1. CoNi7 (Fm-3m): TASK total magnetic moment per formula unit 7.21 μB